[PET-OMat-S (machine-learned potential)] hexagonal sodium phosphide in P6₃/mmc, No. 194: unit-cell volume = 189.1 Å³, number of atoms in the cell = 8
[PBE] TaMo in Cmmm: cell volume V = 203.5 Å³, number of atoms in the cell = 12
[r2SCAN+rVV10] YInO₃ (yttrium indium oxide) in P6₃cm, No. 185: unit cell volume (Z = 6) = 417.3 Å³
[r2SCAN] ZnBe₂ in Fd3̄m, No. 227: unit cell volume (24 atoms) = 235.7 Å³
[PBEsol] Sn₇Si₅C₂ in R3m, No. 160: unit cell volume (hexagonal axes) = 903.6 Å³, number of formula units Z = 3
[rev-vdW-DF2] paraelectric antimony sulfoiodide in Pnma, No. 62: unit cell volume = 358.8 Å³, number of atoms in the cell = 12, volume per atom = 29.90 Å³
[SOGGA] Cu2HgPbTe4 in I-42m: unit cell volume = 478.0 Å³, number of atoms in the cell = 16, volume per atom = 29.88 Å³
[r2SCAN+U+rVV10] MoLiRb₂Cl₆ in R3̄m, No. 166: volume of the unit cell (hexagonal axes, Z = 6) = 1514 Å³
[r2SCAN+D3(BJ)] YSe5 in Cmcm: cell volume V (Z = 4) = 657.5 Å³
[PET-MAD-S 1.6 (machine-learned potential)] Al₄P₃N in R3m, No. 160: cell volume V (hexagonal axes) = 428.0 Å³, number of atoms in the cell = 24
[PET-MAD-S 1.6 (machine-learned potential)] rutile tin dioxide in P4₂/mnm, No. 136: unit cell volume = 72.50 Å³, number of formula units Z = 2
[PBEsol] Bi₃Sr₂K₅ in I4/mmm, No. 139: volume of the unit cell = 856.4 Å³, number of formula units Z = 2